| crystal | symmetry | system | functional | remark | result | observed |
|---|---|---|---|---|---|---|
| antiperovskite SrPt3P | - | - | DFT (r2SCAN) | - | resistivity times mean free path along worst axis 21.8 ×10⁻¹⁶ Ω m² | - |
| LiPdGaF6 | No. 163 | T/K = 600 | DFT (r2SCAN) | - | frequency below which heat is carried in 100 nm grains (50%) 63 cm-1; frequency below which heat is carried in 100 nm grains (90%) 140 cm-1 | - |
| Ir7SbSi10 | No. 6 | pair in the middle configuration | DFT (r2SCAN) | - | density of states within about 0.4 eV of the Fermi level 0.189 states/eV per atom | - |
| Ba8Rh2Pd | No. 12 | - | DFT (r2SCAN) | - | mean Bader charge (Ba) 0.76 e; mean Bader charge (Rh) -1.81 e; mean Bader charge (Pd) -1.61 e | - |
| InGaP2(110) contacted by Lu | - | - | DFT (r2SCAN) | - | interface energy -3.17 J/m² | - |
| ScGaAl | No. 62 | - | DFT (r2SCAN) | - | colour CIELAB (L*) 77; colour CIELAB (a*) 1; colour CIELAB (b*) -1; colour CIELAB (C*) 1 | - |
| Ga4NPAs2 | No. 115 | neutral N-on-P antisite, supercell of 32 atoms | DFT (r2SCAN) | - | mean outward shift of the defect site's first shell of neighbours -0.284 Å; largest shift of a host atom 0.284 Å | - |
| CsLaTe2 | No. 166 | - | r2SCAN+rVV10 | - | net moment 0.00 μB/atom | - |
| Sr2MnRuO6 | I4/m | - | PBEsol+DMFT at 600 K | sensitive to the assumed scattering | paramagnet's power factor at 600 K by DMFT 3.4 μW/(cm K²) | - |
| ScMgNi2 | No. 225 | - | DFT (r2SCAN) | metallic, and in good metals electrons carry most of the heat | bulk over shear modulus 2.65; longitudinal sound speed 5.53 km/s; transverse sound speed 2.77 km/s; mean sound speed 3.11 km/s; Debye temperature 378 K; minimum lattice thermal conductivity 1.0 W/(m K) | - |
| Cu5Au2Zn4 | No. 12 | - | DFT (r2SCAN) | - | elastic constant (C44) 68.3 GPa; elastic constant (C55) 26.0 GPa; elastic constant (C66) 60.1 GPa; elastic constant (C15) -13.0 GPa; elastic constant (C25) -0.8 GPa; elastic constant (C35) 18.7 GPa | - |
| Co8Pt3 | No. 12 | - | DFT (r2SCAN) | - | energy of the cheapest swap of two unlike atoms 0.17 eV | - |
| amorphous B26Al14O60 | - | - | r2SCAN+rVV10 | a learned potential made the glass; this method failed its lab check; its conductivities tend to be low | Allen-Feldman thermal conductivity (600 K) 0.938 W/(m K) | - |
| strontium orthostannate | No. 64 | O interstitial | r2SCAN with HSE06 band edges | further charges may be stable | emission width at 300 K (hole capture at charge -2) 0.63 eV | - |
| Li2HgSnSeTe3 | Cm | +2.4% uniaxial strain along [010], other dimensions held | GW (G0W0@r2SCAN) | - | computed smallest direct gap 1.376 eV | - |
| AgCuHgSiS4 | No. 82 | P substitutional on Si, in the growth limit that most favours this defect | r2SCAN with HSE06 band edges | - | formation energy with Fermi level in mid gap 0.25 eV | - |
| BeTe | P-3m1 | - | G0W0+BSE | - | refractive index at 589 nm with excitons 2.787 | BeTe (F-43m): refractive index 2.65 (at 589 nm) |
| MgNbIr2 | No. 123 | - | DFT (r2SCAN) | - | colour CIELAB (L*) 79; colour CIELAB (a*) 4; colour CIELAB (b*) 2; colour CIELAB (C*) 4 | - |
| La3AuS6 | No. 2 | - | r2SCAN+rVV10 | - | energy of formation -1.85 eV/atom | - |
| CsCdAlF6 | No. 74 | - | DFT (r2SCAN) | - | energy of formation -3.28 eV/atom | - |
| Sc4ZrPt5 | No. 123 | - | DFT (r2SCAN) | - | plasma frequency 6.32 eV; rms Fermi velocity 6.41 ×10⁵ m/s; resistivity times mean free path 8.32 ×10⁻¹⁶ Ω m²; lowest plasma frequency 5.48 eV; highest plasma frequency 6.70 eV; resistivity times mean free path along best axis 7.42 ×10⁻¹⁶ Ω m² | - |
| ZrAuCd2 | No. 123 | lattice parameters set to ZrAuIn2 values | hybrid DFT (HSE06) | - | computed band gap 0.00 eV | - |
| SrH(OH) | No. 11 | - | hybrid DFT (HSE06) | - | computed band gap 4.50 eV | - |
| K3YF6 | P21/c | - | hybrid DFT (HSE06) | - | computed band gap 8.74 eV | - |